First-principles data

compound; symmetry; system; method; result
tin telluride SnTe₄; R3̄m, No. 166; -; r2SCAN; "root-mean-square Fermi velocity 6.56 10⁵ m/s; plasma frequency along a 2.98 eV; plasma frequency along b 2.98 eV; plasma frequency along c 2.69 eV"
La4O4(PO4)Cl; Pmn21; -; r2SCAN; "electron mass (along b) 1.2 m_e; electron mass (along a) 1.3 m_e; electron mass (along c) 2.5 m_e"
lanthanum manganese tin sulfide La₆MnSn₂S₁₄; P3, No. 143; -; r²SCAN and PBEsol+U; "strongest infrared line 169 cm-1; strongest infrared line's intensity 1933 km/mol; total infrared intensity 11157 km/mol; highest polar longitudinal frequency 402 cm-1"
Zn₂SeS; P4̄m2, No. 115; sulfur-on-zinc antisite defect (S_Zn); r²SCAN with HSE06 band edges; "zero phonon line (hole capture at charge -1) 1.69 eV; relaxation energy (hole capture at charge -1) 1.07 eV; emission peak if radiative (hole capture at charge -1) 0.62 eV; emission width at 300 K (hole capture at charge -1) 0.56 eV"
AuAsO₄; C2/c, No. 15; holes; HSE06 with spin–orbit coupling; "highest power factor over relaxation time (300 K) 15 ×10¹⁰ W/(m K² s); highest power factor over relaxation time (600 K) 20 ×10¹⁰ W/(m K² s); highest power factor over relaxation time (900 K) 20 ×10¹⁰ W/(m K² s)"
yttrium nickel platinum silicide Y₂NiPt₄Si₃; P4̄m2, No. 115; -; r2SCAN; energy of formation -1.1 eV/atom
barium strontium arsenide BaSrAs₆; Cm, No. 8; (100) slab, half a layer of As termination above 2 As and Ba; r²SCAN+rVV10; work function 4.1 eV
intermetallic HfIrAl; Pnma, No. 62; -; r2SCAN; "permittivity at 633 nm (ε1) 2.9; permittivity at 633 nm (ε2) 20"